Calculations on strontium calcium boride (SrCaB12) [Fm-3m, cubic] with r²SCAN yield an onset of interband transitions of 2.38 eV, a solar absorptance of an opaque sample of 72 %, a daylight transmittance of a 10 nm film of 69 % and an average interband dielectric loss factor ε″ over the 800–2500 nm band of 0.01.